Computed values

IrRhIn2 (space group P4/mmm, No. 123) was studied in r2SCAN meta-GGA, where its unit cell volume (Z = 1) equals 66.43 Å³.
Zn6GaAl3O12 (space group Cm, No. 8) was studied in GGA-PBE, where its unit cell volume equals 485.3 Å³ and its number of atoms in the cell equals 44.
LaGa6 (space group Pm-3m, No. 221) was studied in MS2, where its unit cell volume (Z = 1) equals 195.5 Å³.
Within GGA-PBE, Au2S (space group Cmcm) is found to have a unit cell volume (Z = 4) of 312.5 Å³.
Cd2B3O6 (space group I-43m, No. 217) was studied in r2SCAN meta-GGA, where its unit cell volume equals 438.2 Å³ and its number of atoms in the cell equals 44.
LaSc3P4 (space group Cmmm) was studied in MACE-MPA-0 (machine-learned potential), where its unit cell volume (16 atoms) equals 334.3 Å³.
Within r2SCAN+D3, o-Ni4B3 is found to have a unit cell volume (Z = 4) of 226.8 Å³.
Within HSEsol, AgCuB2S4 (space group I-4, No. 82) is found to have a unit cell volume (16 atoms) of 236.5 Å³.
SrCaCuO2F2 (space group Cmcm, No. 63) was studied in r2SCAN+rVV10, where its unit cell volume (28 atoms) equals 369.5 Å³.
Within r2SCAN meta-GGA, LiYPd2As2 (space group P63/mmc, No. 194) is found to have a unit cell volume of 208.1 Å³, a number of atoms in the cell of 12 and a volume per atom of 17.34 Å³.
Within r2SCAN meta-GGA, InThMo2N5 (space group P2, No. 3) is found to have a unit cell volume of 695.5 Å³ and a number of atoms in the cell of 54.
Within SevenNet-0 (machine-learned potential), TiZrC2 (space group P4/mmm, No. 123) is found to have a unit cell volume of 47.24 Å³ and a number of formula units Z of 1.